Computed values

r2SCAN+rVV10 predicts that a film of PdCoO2 (01-12) [R-3m] on BaGeO3 (001) [P2_12_12_1] (remark: this method failed a lab check: work of separation) has a work of separation of 0.84 J/m².

r2SCAN+rVV10 predicts that Os (0001) bonded to ZnO (10−10) (wurtzite type) (remark: this method failed a lab check: a work of adhesion's change between two substrates) has a work of separation of 1.85 J/m², a work of adhesion (at most twice the metal's surface energy) of 1.85 J/m² and a contact angle of 120 degrees.

r2SCAN+rVV10 gives a film of TaB2 (0001) [P6/mmm] on Ti2GaC (0001) [P6_3/mmc] a work of separation of 7.55 J/m², a shortest distance across of 2.36 Å and a contact potential of 1.49 eV.

r2SCAN+rVV10 predicts that CuAu (101) bonded to SiC (11−20) (4H structure) (remark: this method failed its lab check) has a work of separation of 2.71 J/m², a work of adhesion (at most twice the metal's surface energy) of 2.71 J/m² and a contact angle of 22 degrees.

r2SCAN+rVV10 predicts that a film of Xe (110) [Fm-3m] on BN (110) [F-43m] has a work of separation of 0.161 J/m², a shortest distance across of 3.51 Å and an interface dipole of -0.178 eV.

r2SCAN+rVV10 gives a film of NaInSe2 (10-14) [R-3m] on ZnSe (110) [F-43m] a work of separation of 0.482 J/m², a shortest distance across of 2.57 Å and an interface dipole of -1.06 eV.

r2SCAN+rVV10 gives a film of Nb3B2 (110) [P4/mbm] on Cu (111) [Fm-3m], coincidence cell 3 a work of separation of 3.83 J/m², a shortest distance across of 2.56 Å and a contact potential of -0.144 eV.

r2SCAN+rVV10 gives Ta (110) bonded to TiO2 (110) (brookite structure) (remark: this method failed a lab check: a work of adhesion's change between two substrates) a work of separation of 2.61 J/m², a work of adhesion (at most twice the metal's surface energy) of 2.61 J/m² and a contact angle of 95.0 degrees.